Computed values

BaCa<sub>3</sub>Ni [Pm-3m, cubic]
functional: DFT (r2SCAN)
interband ε<sub>2</sub> averaged over 800–2500 nm: 24

Y4NiAg3 [P4/mmm]
functional: DFT (r2SCAN)
interband ε<sub>2</sub> averaged over 800–2500 nm: 24

CrPt<sub>2</sub>Sn<sub>4</sub> [R-3m, rhombohedral]
functional: DFT (r2SCAN)
interband ε<sub>2</sub> averaged over 800–2500 nm: 32

Zr<sub>6</sub>Ru<sub>5</sub>Ir [Immm, orthorhombic]
functional: DFT (r2SCAN)
interband ε<sub>2</sub> averaged over 800–2500 nm: 33

PdPt6Ge [Fmmm]
functional: DFT (r2SCAN)
interband ε<sub>2</sub> averaged over 800–2500 nm: 71

Ca<sub>5</sub>PtAg<sub>4</sub> [P4/mmm, tetragonal]
functional: DFT (r2SCAN)
interband ε<sub>2</sub> averaged over 800–2500 nm: 9.4

Sc<sub>2</sub>CoNiAl [Imm2, orthorhombic]
functional: DFT (r2SCAN)
interband ε<sub>2</sub> averaged over 800–2500 nm: 28

Ti2W2Mn [I4/mmm]
functional: DFT (r2SCAN)
interband ε<sub>2</sub> averaged over 800–2500 nm: 36

RuAl<sub>3</sub> [Cmcm, orthorhombic]
functional: DFT (r2SCAN)
interband ε<sub>2</sub> averaged over 800–2500 nm: 18

Zr<sub>3</sub>Rh<sub>2</sub>AuZn<sub>3</sub> [P-62m, hexagonal]
functional: DFT (r2SCAN)
interband ε<sub>2</sub> averaged over 800–2500 nm: 43

Nb<sub>5</sub>In<sub>2</sub> [C2/m, monoclinic]
functional: DFT (r2SCAN)
interband ε<sub>2</sub> averaged over 800–2500 nm: 48

Ba<sub>2</sub>GaAl<sub>4</sub>Ge<sub>3</sub> [P-4m2, tetragonal]
functional: DFT (r2SCAN)
interband ε<sub>2</sub> averaged over 800–2500 nm: 25

PaCoGeH [P-6m2, hexagonal]
functional: DFT (r2SCAN)
interband ε<sub>2</sub> averaged over 800–2500 nm: 21

La<sub>2</sub>CuSi<sub>3</sub> [Fmmm, orthorhombic]
functional: DFT (r2SCAN)
interband ε<sub>2</sub> averaged over 800–2500 nm: 22

Ti<sub>5</sub>TaFe<sub>4</sub> [P4/mmm, tetragonal]
functional: DFT (r2SCAN)
interband ε<sub>2</sub> averaged over 800–2500 nm: 31

MgRhAs [P-62m]
functional: DFT (r2SCAN)
interband ε<sub>2</sub> averaged over 800–2500 nm: 15

Pt<sub>9</sub>Ga<sub>2</sub>Sb [P4/mmm, tetragonal]
functional: DFT (r2SCAN)
interband ε<sub>2</sub> averaged over 800–2500 nm: 23

Y6Au2TeSe3 [C2/m]
functional: r²SCAN+rVV10
interband ε<sub>2</sub> averaged over 800–2500 nm: 23

Zr<sub>2</sub>RuRh [P4/mmm, tetragonal]
functional: DFT (r2SCAN)
interband ε<sub>2</sub> averaged over 800–2500 nm: 27

Ca<sub>3</sub>PdGa<sub>3</sub>Si<sub>2</sub> [P-62m, hexagonal]
functional: DFT (r2SCAN)
interband ε<sub>2</sub> averaged over 800–2500 nm: 23

Pd<sub>6</sub>Ag<sub>5</sub>S [Immm, orthorhombic]
functional: DFT (r2SCAN)
interband ε<sub>2</sub> averaged over 800–2500 nm: 43

Pd<sub>5</sub>Au<sub>5</sub>In<sub>2</sub> [C2/m, monoclinic]
functional: DFT (r2SCAN)
interband ε<sub>2</sub> averaged over 800–2500 nm: 33

NbTe<sub>3</sub> [P2<sub>1</sub>/m, monoclinic]
functional: r²SCAN+rVV10
interband ε<sub>2</sub> averaged over 800–2500 nm: 14

BaLaAl<sub>2</sub>Ge [Cmcm, orthorhombic]
functional: DFT (r2SCAN)
interband ε<sub>2</sub> averaged over 800–2500 nm: 19